Calculated properties

Crystal	Space group	System	Functional	Remark	Result
trinickel disulphide (Ni<sub>3</sub>S<sub>2</sub>)	R32	-	DFT (r2SCAN)	-	Ni phonon band center 201 cm^-1; S phonon band center 298 cm^-1
Sr<sub>2</sub>Au<sub>2</sub>Al	C2/c	-	DFT (r2SCAN)	-	average Bader volume of Sr 20.8 Å3; average Bader volume of Au 35.1 Å3; average Bader volume of Al 20.3 Å3
ordered Hf<sub>0.75</sub>Zr<sub>0.25</sub>O<sub>2</sub>	I-42m	-	DFT (r2SCAN)	-	K<sub>0</sub> 197 GPa
strontium monoaluminate (SrAl<sub>2</sub>O<sub>4</sub>)	P2<sub>1</sub>	-	DFT (r2SCAN)	-	m<sub>h</sub> at 5° to the (001) plane normal 4.7 m_0; hole effective mass along b 6.5 m_0; hole effective mass at 5° from the a axis 15 m_0
MgNi4O5	P63/mmc	-	r2SCAN+U	-	K<sub>0</sub> 202 GPa
ordered Hf<sub>0.5</sub>Zr<sub>1.5</sub>N	P-3m1	-	DFT (r2SCAN)	-	bulk modulus under hydrostatic loading 164 GPa
Ca3SbBO3	P63/mmc	(0001) surface	DFT (r2SCAN)	may be polar	surface energy σ 1.15 J/m2
HfTiRu	Amm2	-	DFT (r2SCAN)	-	formation enthalpy -0.53 eV per atom